DFT results

formula	space group	theory	result
rock-salt GaP	Fm-3m	TM	cell volume V (Z = 4) 129.2 Å³
orthorhombic V2O(BO3)	Pnma	r²SCAN	conventional cell volume (28 atoms) 270.5 Å³
rhombohedral Zn3InGaS5	R3m	r²SCAN+rVV10	unit cell volume (hexagonal axes, Z = 3) 600.6 Å³; volume per atom 20.02 Å³
monoclinic Sc2Te	C2/m	r²SCAN+rVV10	conventional cell volume 314.8 Å³; number of atoms in the cell 12
rhombohedral Ga5N3As2	R3m	MACE-MPA-0 (machine-learned potential)	cell volume V (hexagonal axes) 476.0 Å³; number of atoms in the cell 30
TaIrNi	P63/mmc	PET-OMat-S (machine-learned potential)	unit-cell volume 85.68 Å³; number of atoms in the cell 6
tetragonal Na2Cu8Se5	I4/mmm	HSE	unit cell volume 527.1 Å³; number of formula units Z 2
orthorhombic BaS3	Aea2	r²SCAN	volume of the conventional unit cell 456.4 Å³; number of formula units Z 4
tetragonal LaNi2GaGe	I4mm	r²SCAN	unit cell volume (Z = 2) 175.1 Å³
rhombohedral Pb2CoTeO6	R-3	r²SCAN	unit cell volume (hexagonal axes) 385.6 Å³; number of atoms in the cell 30; volume per atom 12.85 Å³
PaPt2Sn	Fm-3m	r²SCAN	volume of the conventional unit cell (16 atoms) 323.2 Å³
BeBON	R3m	GGA-PBE	cell volume V (hexagonal axes) 77.40 Å³; number of atoms in the cell 12
trigonal CsNb12C6O6	P-31m	r²SCAN	conventional cell volume 376.2 Å³; number of atoms in the cell 25
tetragonal Sr4InAu3N4	I4mm	GGA-PBEsol	conventional cell volume 444.6 Å³; number of formula units Z 2; volume per atom 18.52 Å³
monoclinic W2Se2STe	Cm	rVV10	volume of the conventional unit cell 529.1 Å³; number of formula units Z 4
monoclinic Mg5CdO6	Cm	SevenNet-0 (machine-learned potential)	volume of the conventional unit cell (24 atoms) 292.3 Å³